Task: estimate the r²SCAN+rVV10 result for RbKTe2 (space group P-62m).
Answer: net magnetic moment per formula unit 0.00 μB

Q: What does r²SCAN+rVV10 give for trigonal Fe2NbIn (space group P3m1) (remark: the magnetic order is undecided)?
A: The net magnetic moment per formula unit is 2.11 μB.

Task: estimate the PBE result for trigonal BeHfN2 (space group P3m1).
Answer: total spin moment per formula unit 0.00 μB

Q: What does HSE06 give for orthorhombic RbTaTeO6 (space group Imma)?
A: The magnetic moment per formula unit is 0.00 μB.

Q: What does r2SCAN give for tetragonal TlLaW2O8 (space group I-4)?
A: The magnetic moment is 0.00 μB per formula unit.

Q: What does r2SCAN give for monoclinic Ni3Co2Se8 (space group C2/m) (remark: the magnetic order is undecided)?
A: The net moment is 0.64 μB/formula unit.

Q: What does r²SCAN+U+rVV10 give for tetragonal Gd2NiO4 (space group I4/mmm)?
A: The magnetic moment per formula unit is 0.00 μB.

Q: What does r2SCAN give for hexagonal YMnCo4 (space group P-6m2)?
A: The magnetic moment is 9.54 μB per formula unit.

Q: What does r2SCAN give for tetragonal Tb2MgGe2 (space group P4/mbm) (remark: 4f moments left out)?
A: The net magnetic moment per formula unit is 0.00 μB.

Q: What does PBEsol give for TlAgPb2F6 (space group P-3m1)?
A: The total spin moment per formula unit is 0.00 μB.

Task: estimate the r2SCAN result for hexagonal CaTaB4 (space group P6/mmm).
Answer: net magnetic moment 0.00 μB/formula unit

Task: estimate the PBEsol result for MgAg2Sb (space group Cmcm).
Answer: magnetic moment 0.00 μB per formula unit

Q: What does r²SCAN+rVV10 give for YbOCl (space group Pmmn) (remark: the magnetic order is undecided)?
A: The magnetic moment per formula unit is 1.00 μB.

Task: estimate the PBE result for cubic FePb2TaO6 (space group Fm-3m) (remark: not the ground state).
Answer: magnetic moment per formula unit 5.0 μB

Task: estimate the r2SCAN result for cubic Sr3Ta4O12 (space group Im-3m).
Answer: net magnetic moment 0.00 μB/formula unit

Task: estimate the r²SCAN+rVV10 result for HgCd2SeS2 (space group Imm2).
Answer: total magnetic moment 0.00 μB/formula unit

Q: What does r2SCAN give for tetragonal RuCu4Ni4 (space group I4/mmm) (remark: another spin order may be lower)?
A: The net magnetic moment per formula unit is 4.45 μB.

Q: What does rVV10 give for orthorhombic TbSBr (space group Pmmn) (remark: not the ground state)?
A: The total magnetic moment per formula unit is 6.0 μB.

Task: estimate the r2SCAN result for orthorhombic Tl2MgCl4 (space group Cmce).
Answer: net magnetic moment per formula unit 0.00 μB

Task: estimate the PBEsol result for tetragonal CrN (space group I4/mmm).
Answer: net magnetic moment 0.00 μB/formula unit

Q: What does r²SCAN+U give for B-type Nd2O3 (remark: 4f moments left out)?
A: The net magnetic moment per formula unit is 0.00 μB.

Task: estimate the r2SCAN result for cubic Sb4SiS8 (space group F-43m).
Answer: total spin moment 0.00 μB/formula unit

Q: What does LAK give for tetragonal La2CrIr3P4 (space group P-4m2) (remark: other calculations of this phase find no net moment)?
A: The magnetic moment per formula unit is 2.97 μB.

Task: estimate the HISS result for cubic Ni3In (space group Pm-3m).
Answer: total magnetic moment 1.33 μB/formula unit